CeHS (P63/mmc) was studied in r2SCAN, where its band centre from the valence band top (filled shells, S 3p) equals -3.67 eV. Ca7Ru2O12 (R32) was studied in r2SCAN, where its bulk modulus equals 107 GPa. Within v2-sregTM, hexagonal C40 TiSi2 is found to have a density of states within about 0.2 eV of the Fermi level of 0.389 states/eV per atom. Within r2SCAN, VRuB2 (Pmc21) (remark: metallic, and in good metals electrons carry most of the heat) is found to have a bulk over shear modulus of 1.97, a longitudinal sound speed of 7.79 km/s, a transverse sound speed of 4.29 km/s, a mean sound speed of 4.78 km/s, a Debye temperature of 676 K and a minimum lattice thermal conductivity of 2.1 W/(m K). a Mo(110)/zircon-structured ZrSiO4(100) stack was studied in r²SCAN+rVV10 with HSE06 band edges, where its electron barrier equals 1.91 eV. Sr3Zn4Al2 (C2/m) was studied in r2SCAN, where its mean Bader charge (Sr) equals 1.32 e, its mean Bader charge (Zn) equals -1.01 e and its mean Bader charge (Al) equals 0.03 e. Within PBE0, MoCl3 (R-3c) (remark: not the ground state; without LO-TO splitting) is found to have a top optical phonon of 335 cm-1. NbMn3B2 (P6/mmm) was studied in r2SCAN, where its field gradient Vzz (Nb) equals -7.97 ×10²¹ V/m², its field gradient's asymmetry (Nb) equals 0.00, its quadrupole coupling size (Nb) equals 61.6 MHz, its highest NQR line (Nb) equals 10.3 MHz, its field gradient Vzz (Mn) equals -7.48 ×10²¹ V/m² and its field gradient's asymmetry (Mn) equals 0.33. Bi3CuO6 (P21) was studied in r²SCAN+U, where its mean Bader charge (Bi) equals 2.01 e, its mean Bader charge (Cu) equals 1.11 e and its mean Bader charge (O) equals -1.19 e. PdPt3Ga4 (R3) was studied in r2SCAN, where its elastic constant (C11) equals 266 GPa, its elastic constant (C12) equals 133 GPa, its elastic constant (C13) equals 138 GPa, its elastic constant (C33) equals 253 GPa, its elastic constant (C44) equals 62.8 GPa and its elastic constant (C14) equals -0.6 GPa. Tc (P63/mmc) was studied in r2SCAN, where its volume equals 14 Å³/atom. Mg3Ir4Al7 (C2/m) was studied in r2SCAN, where its colour CIELAB (L*) equals 71, its colour CIELAB (a*) equals 1, its colour CIELAB (b*) equals 2 and its colour CIELAB (C*) equals 3. NaSr2Ta3O9 (P-3m1) was studied in PBEsol, where its density of states within about 0.4 eV of the Fermi level equals 0.188 states/eV per atom. Within r²SCAN+rVV10, Rb2Mg3Cl8 (C2/m) is found to have a hole mass (along b) of 2.4 m_e, a hole mass (at 23° from c) of 12 m_e and a hole mass (at 16° from [101]) of 17 m_e. NbVPt2 (Cmmm) was studied in r2SCAN, where its volume equals 15 Å³/atom. NaLiClI (Cc) was studied in r²SCAN+D3(BJ) (remark: doubtful: it includes the strain energy of another functional's geometry), where its energy of formation equals -1.8 eV/atom. Within HSE06, ordered CdS0.5Se0.5 (R-3m) (sheared by +4.5% between the [1-100] and [11-20] axes) is found to have a computed smallest direct gap of 0.692 eV, an energy relative to the unstrained cell of 4.746 meV/atom and a shear stress of 1.592 GPa. Within r2SCAN, HfRh2Ag (P4/mmm) is found to have a volume of 16 Å³/atom. MgNi2Fe3Sb(PO4)6 (P1) was studied in HSE06, where its computed least direct gap equals 1.67 eV and its computed band gap with spin-orbit coupling equals 1.66 eV. Within HSE06 with spin–orbit coupling, BaAg2GeSe4 (I222) is found to have a undoped Seebeck coefficient (a, 600 K) of 60 μV/K, a undoped Seebeck coefficient (a, 900 K) of 16 μV/K, a undoped Seebeck coefficient (b, 600 K) of 162 μV/K, a undoped Seebeck coefficient (b, 900 K) of 110 μV/K, a undoped Seebeck coefficient (c, 600 K) of -252 μV/K and a undoped Seebeck coefficient (c, 900 K) of -180 μV/K. Within r2SCAN, Mg5Zr (C2/m) is found to have a resistivity times mean free path along worst axis of 28.0 ×10⁻¹⁶ Ω m². A pair made of a Ga-site vacancy and a substitutional Si impurity at the Ga site in GaAs was studied in r2SCAN, where its transition level above valence band (0/-1) equals 0.10 eV and its transition level above valence band (-1/-2) equals 0.35 eV. Within r²SCAN+rVV10, the orthorhombic YGe3(010)/layered perovskite Ca3Ti2O7(100) interface (remark: this method failed a lab check: work of separation) is found to have a work of separation of 2.27 J/m². Tl2Cu2TiTe4 (C222) was studied in r²SCAN+rVV10, where its field gradient Vzz (Tl) equals 4.18 ×10²¹ V/m², its field gradient's asymmetry (Tl) equals 0.42, its field gradient Vzz (Ti) equals 0.66 ×10²¹ V/m², its field gradient's asymmetry (Ti) equals 0.13, its quadrupole coupling size (Ti) equals 3.93 MHz and its highest NQR line (Ti) equals 0.841 MHz.